DFT results

Compound  Symmetry  Functional  E_inv (r2SCAN, negative for inverted bands) [eV]
cubic LiAlGe7  P-43m  r²SCAN with spin-orbit coupling  0.08